Task: estimate the r²SCAN+rVV10 result for the (016) face of CuPt2F12 (P-1) (outermost layer 2 F (out of CuPt2F12), subsurface PtF4 (out of CuPt2F12), CuPtF8 (out of CuPt2F12), CuPt2F10 (out of CuPt2F12) and CuPt2F12) (remark: The work function lies outside the usual range, so it may be wrong).
Answer: perpendicular relaxation of the outermost fluorine atoms away from the slab's central plane -0.02 Å